With r2SCAN, we obtain for iron cobalt iridium silicide (Fe4CoIrSi2) (space group P-4m2, #115) a bulk elastic modulus of 227 GPa.
Calculations on CuPt-ordered GaAs0.5P0.5(01-15) (space group R3m, #160) with r2SCAN (remark: may be polar) yield a surface energy σ of 1.1 J/m2.
With r2SCAN, we obtain for PtPb2 (space group Fm-3m) a lowest zone-center optical phonon frequency (negative if imaginary) of 91.67 cm⁻¹.
Calculations on Y3PBi2 (space group P-3m1, #164) with MACE-MPA-0 (machine-learned potential) (remark: without LO-TO splitting) yield a highest-frequency Γ mode without LO–TO splitting of 233 cm⁻¹.